First-principles data

Rb2SnI6 (Fm-3m) | r²SCAN+rVV10 | shortest Sn–I bond length: 2.86 Å | shortest Rb–I bond length: 4.07 Å
Ba₂IrO₄ (P2₁/c, No. 14) | r2SCAN | shortest Ir–O bond length: 1.89 Å | shortest Ba–O bond length: 2.59 Å
sodium hexachloromolybdate(III) (P3̄1c, No. 163) | r²SCAN+U+rVV10 | shortest Mo–Cl bond length: 2.48 Å | shortest Na–Cl bond length: 2.72 Å
TlBiHg₂Br₄ (Cm, No. 8) | r²SCAN+rVV10 | shortest Bi–Br bond length: 2.78 Å | shortest Bi–Hg bond length: 3.05 Å | nearest-neighbour spacing d(Hg–Hg): 3.10 Å | shortest Tl–Hg bond length: 3.18 Å
Na₃ScPu₂S₆ (C2/m, No. 12) | r2SCAN | shortest Sc–S bond length: 2.63 Å | shortest Pu–S bond length: 2.79 Å | shortest Na–S bond length: 2.87 Å
YSc₂ZrO (P4/mmm, No. 123) | r2SCAN | shortest Sc–O bond length: 2.24 Å | shortest Y–O bond length: 2.50 Å | shortest Y–Zr bond length: 3.16 Å
TiIr₃Ga₂ (Cmmm, No. 65) | r2SCAN | shortest Ir–Ga bond length: 2.62 Å | shortest Ti–Ir bond length: 2.63 Å
CaWB₃ (P2₁/m, No. 11) | r2SCAN | nearest-neighbour spacing d(B–B): 1.74 Å | shortest W–B bond length: 2.29 Å | shortest Ca–B bond length: 2.62 Å